Computed values

DFT (LDA) gives ZnSnS2 (space group R3m) ((0001)-plane biaxial strain: -0.75%) an energy relative to the unstrained cell of 1.146 meV/atom and a mean in-plane stress, positive in tension of -0.928 GPa.

DFT (r2SCAN) gives MoTaC (space group P3m1) a reflectance (450 nm) of 49 %, a reflectance (550 nm) of 52 %, a reflectance (633 nm) of 55 % and a reflectance (650 nm) of 56 %.

HSE06 + spin-orbit coupling predicts that free carriers (electrons) in Al4GaAgS8 (space group P-42m) has a highest power factor over relaxation time (300 K) of 11 ×10¹⁰ W/(m K² s), a highest power factor over relaxation time (600 K) of 34 ×10¹⁰ W/(m K² s) and a highest power factor over relaxation time (900 K) of 58 ×10¹⁰ W/(m K² s).

DFT (r2SCAN) gives BiHoNa2S4 (space group P2/m) a field gradient Vzz (Bi) of 2.93 ×10²¹ V/m², a field gradient's asymmetry (Bi) of 0.27, a quadrupole coupling size (Bi) of 29.9 MHz and a highest NQR line (Bi) of 4.95 MHz.

r²SCAN + spin-orbit coupling predicts that Ni3Rh4Si (space group I4/mmm) has a spin magnetisation of 0.25 T.

DFT (r2SCAN) predicts that Al3CuLa2 (space group P6_3/mmc) has a width of hyperbolic range of 0.00 eV and a mean interband ε2 from 800 to 2500 nm of 46.

r²SCAN + spin-orbit coupling predicts that free carriers (electrons) in P2S7 (space group P2_1/c) has a Seebeck coefficient at 300 K (doping 1e+18 per cm³) of -612 μV/K, a Seebeck coefficient at 300 K (doping 1e+19 per cm³) of -414 μV/K, a Seebeck coefficient at 300 K (doping 1e+20 per cm³) of -219 μV/K and a Seebeck coefficient at 300 K (doping 1e+21 per cm³) of -49 μV/K.

r²SCAN+U predicts that V3Ba2HP6O22 (space group P-1) has a quadrupole coupling size (H) of 0.038 MHz and a highest NQR line (H) of 0.037 MHz.

DFT (r2SCAN) predicts that Ca on Ga's site next to Zr on Ga's site in β-Ga2O3 (space group C2/m) has a binding energy (positive if they attract) (Ca_Ga(0) + Zr_Ga(+1) → Ca_Ga–Zr_Ga(+1)) of 0.26 eV and a binding energy (positive if they attract) (Ca_Ga(-1) + Zr_Ga(+1) → Ca_Ga–Zr_Ga(0)) of 0.54 eV.

DFT (r2SCAN) gives AlZn3Zr2 (space group Pmm2) an electrons per atom (filled shells, Zr 4d) of 3.5, a band centre from the Fermi level (filled shells, Zr 4d) of -1.77 eV, an electrons per atom (filled shells, Zn 3d) of 9.9, a band centre from the Fermi level (filled shells, Zn 3d) of -7.29 eV, an electrons per atom (filled shells, Al 3p) of 2.8 and a band centre from the Fermi level (filled shells, Al 3p) of -2.72 eV.

r²SCAN+rVV10 gives the CuC2S2O6F6(1 0 0) surface (space group P-1) (top layer CS, then OF, from the bulk band edges) a surface ionization energy of 6.64 eV.

DFT-PBEsol predicts that Al2SSe2 (space group Imm2) (on the lattice of Ga2SSe2) has a computed band gap of 2.06 eV.

r²SCAN+rVV10 predicts that a Ru(0001) coating on GeO2(110) (rutile type) (remark: this method failed a lab check: a work of adhesion's change between two substrates) has a work of separation of 1.69 J/m², a work of adhesion (at most twice the metal's surface energy) of 1.69 J/m² and a contact angle of 119 degrees.

r²SCAN+rVV10 predicts that In2AgLiTe4 (space group I-4) has a net moment of 0.00 μB/atom.

DFT-PBEsol gives GaIn5NAs5 (space group Cm) (pressurized to 2 GPa) a volume of 24.0 Å³/atom.

DFT (r2SCAN) gives UCo2N2 (space group C2/c) a density of 10.27 g/cm³, an energy above competing phases of 176 meV/atom, a cohesive energy of 5.66 eV/atom and a states at Fermi level of 0.64 per eV per atom.

hybrid DFT (HSE06) predicts that TbAl3B4O12 (space group R32) has an electronic permittivity of 3.02, a refractive index of 1.74, a birefringence of 0.073, a reflectance below the gap of 0.073 and an electronic polarisability of 17.3 Å³ per formula unit.

DFT (r2SCAN) gives Zr4CAs2N (space group P-3m1) a unscreened plasma energy of free electrons of 3.66 eV, a least unscreened plasma energy over polarisations of 2.55 eV, a lowest plasmon of 19.44 eV, a sunlight absorbed by an opaque piece of 48 %, a daylight through a 10 nm film of 30 % and a width of hyperbolic range of 0.00 eV.

DFT (r2SCAN) predicts that AgMg3La2 (space group Pmm2) has a states at the Fermi level per eV per atom of its element (La 5d) of 1.20, a states at the Fermi level per eV per atom of its element (La 4f) of 0.14 and a states at the Fermi level per eV per atom of its element (Ag 4d) of 0.040.

DFT (r2SCAN) gives Ti3Bi6O14Te (space group Pnc2) a density of 8.36 g/cm³, an energy above competing phases of 7 meV/atom and a cohesive energy of 4.91 eV/atom.

DFT (r2SCAN) gives Y15CaO24 (space group C2) an energy of formation of -3.76 eV/atom.

DFT (r2SCAN) gives the 119Sn Mössbauer effect in Sn4Cu3 (space group C2/m) a mean isomer shift against CaSnO3 or SnO2 of 2.35 mm/s.

DFT (r2SCAN) gives AlScCaSiO6 (space group C2) a distance to the next valence band of 0.18 eV.

DFT (r2SCAN) gives Cu3Si (space group Pmmn) a rms displacement along one axis at 298 K (Cu) of 0.086 Å and a rms displacement along one axis at 298 K (Si) of 0.078 Å.

DFT (r2SCAN) gives ordered W0.5Mo0.5O3 (space group R3m) (pressurized to 2 GPa) a lowest optical phonon at the zone centre (negative if imaginary) of -76.48 cm⁻¹.

DFT (r2SCAN) gives Os2YSi2 (space group I4/mmm) a vibrational free energy (50 K) of 43 meV/atom, a vibrational free energy (100 K) of 40 meV/atom, a vibrational free energy (200 K) of 25 meV/atom, a vibrational free energy (298 K) of 0.0 meV/atom, a vibrational free energy (600 K) of -116 meV/atom and a vibrational free energy (1000 K) of -328 meV/atom.

DFT (r2SCAN) gives Ba3MgTaNbO9 (space group P3m1) an electron Frohlich coupling of 2.74, an electron polaron binding of 199 meV, an electron polaron mass of 1.7 m_e, a hole Frohlich coupling of 3.84, a hole polaron binding of 284 meV and a hole polaron mass of 5.0 m_e.

DFT (r2SCAN) predicts that Mg4In5Ga (space group P-1) has an energy of formation of -0.09 eV/atom.

DFT (r2SCAN) gives AuLaAs (space group P3m1) a mean Bader basin volume (La) of 22.2 Å³, a mean Bader basin volume (Au) of 26.2 Å³ and a mean Bader basin volume (As) of 23.8 Å³.

DFT (r2SCAN) gives Ho2CaS4 (space group Pnma) a mean electron mass of 0.48 m_e.

r²SCAN shifted to the HSE06 gap gives Li6OCl4 (space group R-3c) an onset of direct absorption at 1 per μm of 6.64 eV, a computed onset above band gap of 0.88 eV, an onset of direct absorption at 10 per μm of 7.55 eV, a direct absorption at 589 nm of 0.00 per μm and an efficiency of an ideal solar cell 0.5 μm thick by direct absorption of 0.0 %.

rVV10 predicts that gray As (space group R-3m) (uniaxial [1-100] strain of -1%) has an energy relative to the unstrained cell of 0.643 meV/atom and a uniaxial stress, positive in tension of -0.824 GPa.